Calculated properties

We ran RPBE on tetragonal Cu₂Sn in P4/nmm (compare: elements) and found that its GGA-RPBE atomic volume is 16.89 Å^3/atom and its E_form (GGA-RPBE) is 0.021 eV/atom.

We ran RPBE on tetragonal RbBa₄O₄ in I4/m (compare: mixture) and found that its GGA-RPBE atomic volume is 26.75 Å^3/atom, its E_form (GGA-RPBE) is -1.991 eV/atom and its maximum atomic moment m_max at the RPBE level is 0.05 Bohr magnetons.